Computed values

| Crystal | Space group | System | expt. | Functional | Remark | Calculated bandgap [eV] |
|---|---|---|---|---|---|---|
| C20H18N4 | P-1, no. 2 | - | - | HSE06+D3(BJ) | doubtful: the cell isn't fully relaxed | 2.89 |
| BaAlTaO5 | C2/c, no. 15 | - | - | HSE06 | - | 5.26 |
| BaFe2Se4 | I4/m | - | - | HSE06 | - | 1.88 |
| CaRuO4 | I4_1/a, no. 88 | - | - | r2SCAN+rVV10 | - | 0.74 |
| AgMg2InSe4 | Cm, no. 8 | - | - | HSE06 | - | 1.14 |
| Mg3Mn3Se2Te4 | P3m1, no. 156 | - | - | HSE06 | - | 1.59 |
| Zr5Ru3 | P4/mmm, no. 123 | uniaxial [110] strain of -0.75% | - | HSE06 | - | 0.00 |
| MgGeS2 | P63mc | - | - | DSH | - | 2.27 |
| HgAsP | Pmma | 1 + 1 superlattice | - | HSE06 | - | 0.00 |
| RuAgAs | P4/nmm | - | - | HSE06 | - | 0.00 |
| RbCdSbBr3Cl3 | P1 | +0.8% uniaxial strain along [100] | - | PBEsol | - | 3.12 |
| YScIn2N4 | R3m, no. 160 | uniaxial strain ∥ [0001]: -3%, transverse dimensions constant | - | HSE06 | - | 2.30 |
| LaZrF7 | P2_1, no. 4 | - | - | PBE0 | - | 9.41 |
| MnTiF6 | Fm-3m | - | - | WC | - | 1.05 |
| Li2CoCl4 | P2/m, no. 10 | - | - | r2SCAN+U | - | 3.28 |
| B2 cesium bromide | - | based on the r²SCAN-rVV10 crystal structure | band gap 7.3 eV (CsCl type, mostly low-temperature values) | G₀W₀@HSE06 | - | 7.57 |